compound; symmetry; theory; result
Ac2GeAt2; R-3m, rhombohedral; r²SCAN+rVV10 shifted to the HSE06 gap; "refractive index perpendicular to the c axis at 589 nm 2.19; refractive index along the c axis at 589 nm 3.05"
HoCuW2O8; P2/c; r²SCAN shifted to the HSE06 gap; "n (E ∥ b, λ = 589 nm) 2.50; 589 nm refractive index along an indicatrix axis inclined at 34° to a 2.71; refractive index at 589 nm at 11° to the c axis 3.05"
iodine trichloride (ICl3); P-1, triclinic; r²SCAN+rVV10 shifted to the HSE06 gap; "589 nm refractive index along an indicatrix axis inclined at 51° to a 1.66; refractive index at 589 nm at 31° to the c axis 2.63; refractive index at 589 nm in a direction 37° from the b axis 2.67"
SrPuCl6; R-3, rhombohedral; r²SCAN+rVV10 shifted to the HSE06 gap; "refractive index perpendicular to the c axis at 589 nm 1.81; refractive index along the c axis at 589 nm 1.86"
BaYCuS3; P21/m, monoclinic; r²SCAN shifted to the HSE06 gap; "589 nm refractive index along an indicatrix axis inclined at 25° to a 2.43; n (E ∥ b, λ = 589 nm) 2.53; refractive index at 589 nm at 41° to the c axis 2.57"
C9H16Cl2NO8Pr; P-1, triclinic; r²SCAN+rVV10 shifted to the HSE06 gap; "589 nm refractive index along an indicatrix axis inclined at 19° to a 1.61; refractive index at 589 nm in a direction 19° from the b axis 1.73; refractive index at 589 nm at 17° to the c axis 1.78"
C10H20N2O8; Pc, monoclinic; r²SCAN+rVV10 shifted to the HSE06 gap; "refractive index along the c axis at 589 nm 1.55; n (E ∥ b, λ = 589 nm) 1.62; n(589 nm) for E ⊥ bc 1.63"
C30H28N2O4S4; P-1, triclinic; r²SCAN+rVV10 shifted to the HSE06 gap; "refractive index at 589 nm in a direction 54° from the b axis 1.59; 589 nm refractive index along an indicatrix axis inclined at 37° to a 3.44; refractive index at 589 nm in a direction 41° from the b axis 2.14"
RbMnAsCl6; P312, trigonal; r²SCAN+U+rVV10 shifted to the HSE06 gap; "refractive index perpendicular to the c axis at 589 nm 1.95; refractive index along the c axis at 589 nm 1.91"
cesium hydrogen selenide (CsSeH); P21/m, monoclinic; r²SCAN+rVV10 shifted to the HSE06 gap; "refractive index along the c axis at 589 nm 1.89; n (E ∥ b, λ = 589 nm) 1.89; refractive index at 589 nm for light polarized along a 2.00"
NiW3(PO4)6; P1, triclinic; r²SCAN+U shifted to the HSE06 gap; "refractive index at 589 nm in a direction 60° from the b axis 1.95; refractive index at 589 nm at 45° to the c axis 1.98; 589 nm refractive index along an indicatrix axis inclined at 34° to a 2.05"
Tl2PbSiTe4; I-42m; r²SCAN+rVV10 shifted to the HSE06 gap; "refractive index perpendicular to the c axis at 589 nm 4.23; refractive index along the c axis at 589 nm 5.24"
strontium scandate (SrSc2O4); C2/c, monoclinic; r²SCAN shifted to the HSE06 gap; "n (E ∥ b, λ = 589 nm) 1.95; refractive index at 589 nm at 31° to the c axis 1.96; 589 nm refractive index along an indicatrix axis inclined at 31° to a 1.97"
KMgSb; P4/nmm, tetragonal; r²SCAN+rVV10 shifted to the HSE06 gap; "refractive index perpendicular to the c axis at 589 nm 3.25; refractive index along the c axis at 589 nm 3.03"
CsLiPtBr6; P312; r²SCAN+rVV10 shifted to the HSE06 gap; "refractive index perpendicular to the c axis at 589 nm 2.17; refractive index along the c axis at 589 nm 2.08"
RaPbF6; R-3, rhombohedral; r²SCAN shifted to the HSE06 gap; "refractive index perpendicular to the c axis at 589 nm 1.60; refractive index along the c axis at 589 nm 1.65"
Cs2RbBiCl6; P21/c, monoclinic; r²SCAN+rVV10 shifted to the HSE06 gap; "589 nm refractive index along an indicatrix axis inclined at 21° to a 1.78; refractive index at 589 nm at 13° to the c axis 1.78; n (E ∥ b, λ = 589 nm) 1.79"
Bi2FeO(SeO3)2Cl3; P21/m, monoclinic; r²SCAN+U+rVV10 shifted to the HSE06 gap; "refractive index at 589 nm at 49° to the c axis 2.24; n (E ∥ b, λ = 589 nm) 2.29; 589 nm refractive index along an indicatrix axis inclined at 32° to a 2.31"
KSrPmBr6; P-31c, trigonal; r²SCAN+rVV10 shifted to the HSE06 gap; "refractive index perpendicular to the c axis at 589 nm 1.77; refractive index along the c axis at 589 nm 1.75"
Cs2Pd(NO2)2Cl2; P-1, triclinic; r²SCAN shifted to the HSE06 gap; "refractive index at 589 nm in a direction 49° from the b axis 1.63; refractive index at 589 nm at 13° to the c axis 1.75; 589 nm refractive index along an indicatrix axis inclined at 45° to a 1.85"
SrIrF5; C2/c, monoclinic; r²SCAN shifted to the HSE06 gap; "n (E ∥ b, λ = 589 nm) 1.54; n(589 nm) for E ⊥ bc 1.56; refractive index along the c axis at 589 nm 1.68"
K2PaUS6; P4/mmm; r²SCAN+rVV10 shifted to the HSE06 gap; "refractive index perpendicular to the c axis at 589 nm 3.25; refractive index along the c axis at 589 nm 3.17"
olivine-type Mn2SiS4; Pnma; r²SCAN shifted to the HSE06 gap; "refractive index at 589 nm for light polarized along a 2.50; n (E ∥ b, λ = 589 nm) 2.50; refractive index along the c axis at 589 nm 2.58"
GaGeCl; Cmcm, orthorhombic; r²SCAN+rVV10 shifted to the HSE06 gap; "refractive index at 589 nm for light polarized along a 3.71; n (E ∥ b, λ = 589 nm) 2.69; refractive index along the c axis at 589 nm 2.85"
LaPtF7; P21/c; r²SCAN shifted to the HSE06 gap; "n (E ∥ b, λ = 589 nm) 1.62; refractive index at 589 nm for light polarized nearly perpendicular to the ab plane 1.62; 589 nm refractive index along an indicatrix axis inclined at 7° to a 1.63"
C2H10CrN2O4; P212121, orthorhombic; r²SCAN+U+rVV10 shifted to the HSE06 gap; "refractive index at 589 nm for light polarized along a 1.79; n (E ∥ b, λ = 589 nm) 1.78; refractive index along the c axis at 589 nm 1.80"
ScAs3S6; P21/m, monoclinic; r²SCAN+rVV10 shifted to the HSE06 gap; "589 nm refractive index along an indicatrix axis inclined at 33° to a 3.23; n (E ∥ b, λ = 589 nm) 4.00; refractive index at 589 nm at 45° to the c axis 4.04"
Sr2CrAmO6; P21/c; r²SCAN+U shifted to the HSE06 gap; "refractive index at 589 nm at 59° to the c axis 3.36; 589 nm refractive index along an indicatrix axis inclined at 24° to a 3.42; n (E ∥ b, λ = 589 nm) 3.46"
Sc2Pt2SbAs; Pm, monoclinic; r²SCAN shifted to the HSE06 gap; "589 nm refractive index along an indicatrix axis inclined at 34° to a 4.80; refractive index at 589 nm at 54° to the c axis 4.83; n (E ∥ b, λ = 589 nm) 4.87"
K2Pd3Te4; Fmmm, orthorhombic; r²SCAN+rVV10 shifted to the HSE06 gap; "refractive index at 589 nm for light polarized along a 4.38; n (E ∥ b, λ = 589 nm) 4.30; refractive index along the c axis at 589 nm 3.48"
Fr2KPdF6; I4/mmm; r²SCAN shifted to the HSE06 gap; "refractive index perpendicular to the c axis at 589 nm 1.64; refractive index along the c axis at 589 nm 1.63"
Ba5Al2S8; Cmce, orthorhombic; r²SCAN+rVV10 shifted to the HSE06 gap; "refractive index at 589 nm for light polarized along a 2.27; n (E ∥ b, λ = 589 nm) 2.25; refractive index along the c axis at 589 nm 2.27"